First-principles data

Experiment gives InVO4 (Cmcm) a bulk modulus of 69 GPa (CrVO4-type).
Task: estimate the r²SCAN, Reuss's bound at 300 K result for orthorhombic InVO4.
Answer: Reuss bulk modulus at 300 K by r2SCAN 80.0 GPa

Task: estimate the HSE06 + SOC result for GaAsSb (31.25% Sb)/GaAsSb (6.25% Sb) grown on In0.25Ga0.75As(001).
Answer: electron barrier from the first layer into the second -0.141 eV, hole barrier from the first layer into the second 0.222 eV, calculated first layer's gap 0.841 eV and calculated second layer's gap 0.922 eV

Q: What does r2SCAN meta-GGA give for Ti3In (space group I4/mmm)?
A: The density is 5.88 g/cm³.

Q: What does r²SCAN+rVV10 give for PdAuTe4 (space group No. 12)?
A: The plasma frequency is 5.23 eV, the rms Fermi velocity is 7.92 ×10⁵ m/s, the resistivity times mean free path is 15.5 ×10⁻¹⁶ Ω m², the lowest plasma frequency is 3.60 eV, the highest plasma frequency is 5.97 eV and the resistivity times mean free path along best axis is 12.5 ×10⁻¹⁶ Ω m².